DFT results

Within r2SCAN and r2SCAN+rVV10, Ba2GeTe2F2 (space group P-4m2) (remark: signs depend on the cell's orientation) is found to have a r13 Pockels coefficient of -6.50 pm/V and a r51 Pockels coefficient of 0.07 pm/V.

Within r2SCAN and r2SCAN+rVV10, MgIn2Te2Se2 (space group C2) (remark: signs depend on the cell's orientation) is found to have a r63 Pockels coefficient of 0.47 pm/V and a r22 Pockels coefficient of 0.10 pm/V.

Within r2SCAN and r2SCAN+rVV10, BaAg2SnTeS3 (space group P1) (remark: signs depend on the cell's orientation) is found to have a r41 Pockels coefficient of 1.60 pm/V, a r21 Pockels coefficient of -1.42 pm/V, a r32 Pockels coefficient of -1.12 pm/V, a r11 Pockels coefficient of -0.52 pm/V, a r61 Pockels coefficient of 0.17 pm/V and a r63 Pockels coefficient of 0.06 pm/V.

thiogallate-type cadmium aluminum selenide was studied in r2SCAN and r2SCAN+rVV10 (remark: signs depend on the cell's orientation), where its r41 Pockels coefficient equals 2.74 pm/V, its r63 Pockels coefficient equals 2.24 pm/V, its r51 Pockels coefficient equals 0.42 pm/V and its r13 Pockels coefficient equals 0.36 pm/V.

Ga5P3Se3 (space group Pmm2) was studied in r2SCAN (remark: signs depend on the cell's orientation), where its r51 Pockels coefficient equals 2.48 pm/V, its r13 Pockels coefficient equals 2.46 pm/V, its r42 Pockels coefficient equals -2.02 pm/V, its r23 Pockels coefficient equals -1.97 pm/V and its r33 Pockels coefficient equals 0.80 pm/V.

Within r2SCAN and r2SCAN+rVV10, CdZn4Te4Se (space group Imm2) (remark: signs depend on the cell's orientation) is found to have a r51 Pockels coefficient of 3.80 pm/V, a r13 Pockels coefficient of 3.80 pm/V, a r42 Pockels coefficient of -3.69 pm/V, a r23 Pockels coefficient of -3.60 pm/V and a r33 Pockels coefficient of 0.08 pm/V.

Within r2SCAN, GaPSeS3 (space group P1) (remark: signs depend on the cell's orientation) is found to have a r52 Pockels coefficient of 4.14 pm/V, a r41 Pockels coefficient of 3.99 pm/V, a r63 Pockels coefficient of 3.70 pm/V, a r23 Pockels coefficient of -1.81 pm/V, a r51 Pockels coefficient of 1.62 pm/V and a r13 Pockels coefficient of 1.60 pm/V.